Calculated properties

Q: What does DFT (r2SCAN) give for monoclinic ordered Si₃Ge₀.₅Sn₁.₅C (Cm, No. 8)?
A: The cell volume is 449.7 Å³ and the number of atoms in the cell is 24.

Q: What does TM give for tetragonal nickel aluminum silicide NiAl₄Si (P4/mmm, No. 123)?
A: The volume of the conventional unit cell (Z = 1) is 95.87 Å³.

Task: estimate the RPBE result for rhombohedral indium gallium phosphide In₃GaP₄ (R3m, No. 160).
Answer: cell volume (hexagonal axes) 627.1 Å³ and number of formula units Z 3

Task: estimate the hybrid DFT (HSE06) result for trigonal Ga₃NAs₂ (P3m1, No. 156).
Answer: unit-cell volume 113.2 Å³, number of atoms in the cell 6 and volume per atom 18.87 Å³

Q: What does DFT (r2SCAN) give for tetragonal HgCuSrBaO₄ (P4mm, No. 99)?
A: The unit-cell volume (8 atoms) is 139.2 Å³.

Task: estimate the DFT (LDA) result for trigonal H₂NiO₂ (P3̄m1, No. 164).
Answer: cell volume V 34.06 Å³ and number of formula units Z 1

Q: What does r²SCANh give for trigonal CoAs₂O₆ (P3̄1m, No. 162)?
A: The unit-cell volume is 88.02 Å³ and the number of atoms in the cell is 9.

Task: estimate the r²SCAN+U result for triclinic lead titanium oxide Pb₅Ti₅O₁₄ (P1, No. 1).
Answer: unit-cell volume 336.0 Å³ and number of formula units Z 1

Task: estimate the r²SCAN+rVV10 result for monoclinic TiDyO₃Cl (C2/m, No. 12).
Answer: unit cell volume 352.1 Å³ and number of atoms in the cell 24

Q: What does PET-OMAD-S (machine-learned potential) give for rock-salt HfN (Fm-3m)?
A: The unit cell volume is 90.95 Å³ and the number of formula units Z is 4.

Task: estimate the DFT (PBEsol) result for Ge2N2O (Cmc21).
Answer: cell volume 276.9 Å³ and number of atoms in the cell 20

Q: What does DFT (PBEsol) give for Cs2HfBrCl4I (I4mm)?
A: The cell volume V is 609.8 Å³, the number of atoms in the cell is 18 and the volume per atom is 33.88 Å³.

Task: estimate the hybrid DFT (HSE06) result for MgSc2Ir (P4/mmm).
Answer: unit cell volume (Z = 1) 82.26 Å³

Task: estimate the DFT (r2SCAN) result for orthorhombic intermetallic CsPbBi (Pnma, No. 62).
Answer: conventional cell volume 1222 Å³ and number of atoms in the cell 24

Q: What does SevenNet-l3i5 (machine-learned potential) give for trigonal Eu₃STe₂ (P3̄m1, No. 164)?
A: The unit cell volume (6 atoms) is 193.1 Å³.

Task: estimate the DFT (PBEsol) result for tetragonal barium lead zirconium oxide Ba₂PbZr₃O₉ (P4/mmm, No. 123).
Answer: unit cell volume 217.2 Å³ and number of formula units Z 1

Task: estimate the DFT (r2SCAN) result for monoclinic titanium tin oxide Ti₂SnO₅ (P2₁/c, No. 14).
Answer: conventional cell volume 412.8 Å³ and number of formula units Z 4

Q: What does DFT (PBEsol) give for monoclinic ordered TiTa₀.₅Nb₀.₅VN₃ (C2, No. 5)?
A: The unit cell volume (24 atoms) is 227.6 Å³.

Q: What does DFT (r2SCAN) give for Y3Mg3AuAl2 (P-62m)?
A: The unit-cell volume is 209.7 Å³, the number of formula units Z is 1 and the volume per atom is 23.30 Å³.

Task: estimate the DFT (PBEsol) result for tetragonal yttrium aluminum nitride YAlN₂ (P4/mmm, No. 123).
Answer: cell volume V 47.76 Å³ and number of formula units Z 1

Q: What does hybrid DFT (HSE06) give for Ta2Cr3Mn (R-3m)?
A: The unit cell volume (hexagonal axes, 18 atoms) is 238.6 Å³.

Q: What does optPBE-vdW give for tetragonal Au₃PSe₄ (I4̄2m, No. 121)?
A: The unit cell volume (16 atoms) is 413.8 Å³ and the volume per atom is 25.86 Å³.

Task: estimate the PET-OMat-S (machine-learned potential) result for monoclinic intermetallic Fe₈Ni₂InGa₃ (Pm, No. 6).
Answer: cell volume 176.0 Å³, number of formula units Z 1 and volume per atom 12.57 Å³

Task: estimate the DFT (PBEsol) result for 2H-barium nickelate (P6₃/mmc, No. 194).
Answer: cell volume 129.0 Å³ and number of atoms in the cell 10